formula & functional & result \\
\hline
Al(110) (Fm$\bar{3}$m)/InPO$_{4}$(112) (Cmcm) & r2SCAN+rVV10 & closest atomic contact across the interface 1.78 angstrom; interfacial dipole shift -1.12 eV \\
YNi$_{2}$(100) (Fd$\bar{3}$m)/InNbO$_{4}$(010) (P2/c) & r2SCAN+rVV10 & closest atomic contact across the interface 2.13 angstrom; interfacial dipole shift -1.40 eV \\
Pm-3m MgAu(110) on F-43m CdTe(110) & r2SCAN+rVV10 & closest atomic contact across the interface 2.77 angstrom; interfacial dipole shift -0.26 eV \\
TaN(10$\bar{1}$1) (P$\bar{6}$2m)/MgGeN$_{2}$(010) (Pna2$_{1}$) & r2SCAN+rVV10 & closest atomic contact across the interface 1.97 angstrom; interfacial dipole shift -0.171 eV \\
InGaSb$_{2}$(001) (P$\bar{4}$m2) [zincblende (100)]/InAs(100) (F$\bar{4}$3m), fit 3 & r2SCAN+rVV10 & minimum atom–atom separation across the interface 2.49 angstrom \\
P-421c Pd4S(110) on P-3m1 CaMg2Bi2(10-11) & r2SCAN+rVV10 & closest atomic contact across the interface 2.56 angstrom \\
P6/mmm ScB2(10-11) on Fm-3m HfO2(111) & r2SCAN+rVV10 & closest atomic contact across the interface 1.46 angstrom; interfacial dipole shift 0.240 eV \\
RuO$_{2}$(100) (P4$_{2}$/mnm)/CeO$_{2}$(110) (Fm$\bar{3}$m) & r2SCAN+rVV10 & closest atomic contact across the interface 1.91 angstrom; interfacial dipole shift 1.94 eV \\
Cu(100) (Fm$\bar{3}$m)/RbF(100) (Fm$\bar{3}$m) & r2SCAN+rVV10 & closest atomic contact across the interface 2.19 angstrom; interfacial dipole shift 2.48 eV \\
Fm-3m Al(100) on Pnma GeS(100) & r2SCAN+rVV10 & closest atomic contact across the interface 2.80 angstrom; interfacial dipole shift 0.136 eV \\
Sb$_{2}$Te(0001) (P$\bar{3}$m1)/Si$_{3}$N$_{4}$(10$\bar{1}$0) (P6$_{3}$/m) & r2SCAN+rVV10 & closest atomic contact across the interface 2.11 angstrom; interfacial dipole shift -1.50 eV \\
ZrSi$_{2}$(010) (Cmcm)/ZnO(10$\bar{1}$0) (P6$_{3}$mc) & r2SCAN+rVV10 & closest atomic contact across the interface 1.71 angstrom; interfacial dipole shift 0.757 eV \\